Simulation summary

Compound, Symmetry, Theory, Result
In8P7As, "R3m, rhombohedral", PET-OMAD-S (machine-learned potential), G_VRH 30.66 GPa; VRH Young's modulus 79.17 GPa; elastic constant C11 111.1 GPa; elastic constant C12 42.45 GPa; elastic constant C13 35.68 GPa; elastic constant C33 118.6 GPa
TiSi3O8, "P2/m, monoclinic", PBEsol, G_VRH 178.1 GPa; VRH Young's modulus 439.0 GPa; Poisson's ratio from the Hill-averaged bulk and shear moduli 0.233; polycrystalline longitudinal sound velocity 10.97 km/s; polycrystalline transverse sound velocity 6.476 km/s